Computed values

crystal & symmetry & case & theory & remark & result \\
\hline
InMoO6Sb & P4_2nm & - & DFT-r2SCAN & - & distance to the next valence band of its spin 0.00 eV \\
HgZn3SeS3 & Pmm2 & - & DFT-HSE06 & - & formation energy -0.8 eV per atom \\
Mo2NbW & Fm-3m & - & DFT-r2SCAN & - & states at the Fermi level per eV per atom of its element (Nb 4d) 0.26; states at the Fermi level per eV per atom of its element (W 5d) 0.36; states at the Fermi level per eV per atom of its element (Mo 4d) 0.50 \\
MnO5SrTa & C2/c & - & r²SCAN+U & - & volume 13 Å³ per atom \\
Cu2Na2S8Zr3 & C2/m & - & DFT-r2SCAN & - & electron mass (along b) 0.34 m_e; electron mass (normal to the ab plane) 8.4 m_e; electron mass (along a) 22 m_e \\
Mo(110) on WSi-terminated W5Si3(110) & - & - & r²SCAN+rVV10 & this method failed its lab check & work of separation 4.97 J/m²; work of adhesion (at most twice the metal's surface energy) 4.97 J/m²; contact angle 62 degrees \\
24R-CSi & - & Al(C), Wyckoff site 3a, x = 0, y = 0, z = 0.24 & r²SCAN with HSE06 band edges & further charges may be stable & zero phonon line (hole capture at charge -1) 2.25 eV; relaxation energy (hole capture at charge -1) 0.32 eV; mean phonon energy (hole capture at charge -1) 91 meV; lower bound on the Huang Rhys factor (hole capture at charge -1) 3.5; classical barrier to nonradiative capture (hole capture at charge -1) 2.97 eV; emission peak if radiative (hole capture at charge -1) 1.94 eV \\
FeI2 & P-3m1 & - & DFT (LDA) & - & magnetic moment 0.0 μB per atom \\
Ag2CaY & P4/mmm & - & DFT-r2SCAN & - & absorption of a small sphere in water (400 to 700 nm) 40 μm²/μm³; absorption of a small sphere in water (700 to 1350 nm) 7.0 μm²/μm³ \\
LiCaTmF6 & P42nm & F vacancy, site 4c at 0.2 0.2 0.51 & r²SCAN with HSE06 band edges & further charges may be stable & emission width at 300 K (hole capture at charge 0) 0.83 eV \\
AlCTi3 & Cmcm & N(C), substitution level 1/6 & DFT-r2SCAN & - & substitution energy -2.0 eV \\
Ca3SnH2 & Cmcm & (221) surface & DFT-r2SCAN & - & surface energy 0.7 J/m² \\
Ba2LaBiO6 & C2/m & Zr on La's site & DD-RSH-CAM & - & transition level above valence band (+2/+1) 0.50 eV; transition level below conduction band (+2/+1) 4.13 eV \\
Pd2Au3Sn2 & C2/m & - & DFT-r2SCAN & - & plasma frequency 5.37 eV; rms Fermi velocity 8.08 ×10⁵ m/s; resistivity times mean free path 14.7 ×10⁻¹⁶ Ω m²; lowest plasma frequency 5.13 eV; highest plasma frequency 5.76 eV; resistivity times mean free path along best axis 13.2 ×10⁻¹⁶ Ω m² \\
orthorhombic BeN2Si & - & - & DFT-PBEsol & - & calculated band gap 5.0 eV \\
AgSeTe2 & I4mm & - & r²SCAN+rVV10 & - & formation energy 0.0 eV per atom \\
GaO6Sb3 & Cmc2_1 & - & r²SCANh & - & volume 16 Å³ per atom \\
Fe3Si & I4/mmm & - & DFT-r2SCAN & - & unscreened plasma energy of free electrons 4.08 eV; least unscreened plasma energy over polarisations 3.39 eV; lowest plasmon 19.53 eV; plasmonic quality −ε1/ε2 at 633 nm 0.37; sunlight absorbed by an opaque piece 36 %; daylight through a 10 nm film 21 % \\
paraelectric Bi2O9SrTa2 & I4/mmm & oxygen 1s core state, reference: IrO2, in space group 136 & DFT-r2SCAN & - & binding energy from the valence band top 528.07 eV; binding energy shift -1.93 eV; initial state part of the shift -3.10 eV; screening part of the shift 1.17 eV \\
M'-LuO4Ta & P2/c & (010) face, outermost layer 2 O, subsurface Lu & DFT-r2SCAN & - & outer atoms move out from slab middle (O) -0.01 Å \\
ScInMn2O6 & R3 & Ga substituting for In, 1 in 4 & DFT-HSE06 & doubtful: it includes the strain energy of another functional's geometry & substitution energy -0.3 eV \\
PRuSb & Pmn2_1 & - & r²SCAN + SOC & - & valence spin splitting 84 meV; conduction spin splitting 55 meV \\
GeInZr4 & P4/mcc & - & DFT-r2SCAN & - & states at the Fermi level per eV per atom of its element (Zr 4d) 0.90; states at the Fermi level per eV per atom of its element (In 5s) 0.020; states at the Fermi level per eV per atom of its element (In 5p) 0.36; states at the Fermi level per eV per atom of its element (Ge 4s) 0.011; states at the Fermi level per eV per atom of its element (Ge 4p) 0.15 \\
Pd3CuZn5 & I4mm & - & DFT-r2SCAN & - & volume 14 Å³ per atom \\
GeBi2Te4 & R3m & - & DFT (LDA) & - & shear modulus (Hill average) 16.81 GPa; Young's modulus (Hill average) 43.51 GPa; elastic constant C11 71.06 GPa; elastic constant C12 23.71 GPa; elastic constant C13 21.09 GPa \\
Au3Zn2Zr & P-3m1 & - & DFT-r2SCAN & - & field gradient Vzz (Zr) -1.49 ×10²¹ V/m²; field gradient's asymmetry (Zr) 0.00; quadrupole coupling size (Zr) 6.34 MHz; highest NQR line (Zr) 1.90 MHz \\
AsTeS3 & P21/c & - & r²SCAN+rVV10 shifted to the HSE06 gap & - & refractive index at long wavelengths 3.60; electronic permittivity 12.9; refractive index at 589 nm 4.00; birefringence at long wavelengths 0.605; birefringence at 589 nm 2.232; onset of direct absorption at 1 per μm 0.48 eV \\
GeLa4SeTe2 & P2/m & - & r²SCAN+rVV10 & - & interband ε2 (3 eV) 5.7; interband ε2 (5 eV) 9.3 \\
CoSn2 & C2/m & - & DFT-r2SCAN & - & nearest neighbours (Co–Sn) 2.50 Å \\
ordered PbZr0.5Ti0.5O3 & P4/mmm & - & TASK & doubtful & hole mass (harmonic mean over directions) 0.532 m_e \\
Al2Se3 & Cc & Br on Se's site, site 4a at 0.14 0.42 0.36 & r²SCAN+rVV10 with HSE06 band edges & - & zero phonon line (hole capture at charge -1) 2.12 eV; relaxation energy (hole capture at charge -1) 0.79 eV; mean phonon energy (hole capture at charge -1) 35 meV; lower bound on the Huang Rhys factor (hole capture at charge -1) 22.9; classical barrier to nonradiative capture (hole capture at charge -1) 0.55 eV; emission peak if radiative (hole capture at charge -1) 1.32 eV \\
Au2O5TiZr & P-1 & - & r²SCAN+U & - & density 8.05 g/cm³; energy above competing phases 113 meV/atom \\